Crystal; Symmetry; System; Theory; Remark; Result
CaF₇V; P2₁/m; n-type conduction; r2SCAN with spin–orbit coupling; The electrons are so heavy that they may hop rather than move in bands, which the calculation assumes; "Seebeck coefficient at 600 K and a carrier concentration of 1e+18 cm⁻³ -856 uV/K; Seebeck coefficient at 600 K and a carrier concentration of 1e+19 cm⁻³ -657 uV/K; Seebeck coefficient at 600 K and a carrier concentration of 1e+20 cm⁻³ -459 uV/K; Seebeck coefficient at 600 K and a carrier concentration of 1e+21 cm⁻³ -260 uV/K"
vanadium(III) sulfide (V₂S₃); R3̄c; -; r2SCAN meta-GGA; -; computed E_gap 0.00 eV